Calculated properties

## WZ GaAs
Tersoff (force field) results
cell volume (Z = 2): 90.31 Å³

## Ba2CN2BrI in Cm, monoclinic
PET-MAD-S 1.6 (machine-learned potential) results
cell volume: 407.9 Å³
number of atoms in the cell: 14